DFT results

## CSi$_7$ [C2/m], (100) slab, thickness t = 7.5 Å
DFT (r2SCAN) results
density of states within about 0.2 eV of the Fermi energy: 0.310 states/eV per atom

## GeSi3 [R-3m]
DFT (r2SCAN) results
ρ: 3.14 g/cm3
decomposition energy ΔE$_d$ (compound minus competing phases): 7 meV per atom
E$_{coh}$ per atom: 4.46 eV/atom

## Ba$_2$Au$_2$SnAs [P$\bar{6}$m2], Ge replacing As, 1 out of 4
DFT-PBEsol results
energy of substitution: 0.8 eV

## Au(100) grown on NaCl(100)
r²SCAN+rVV10 results
shortest interatomic distance across the interface: 3.02 Å
interface dipole Δ: 0.955 eV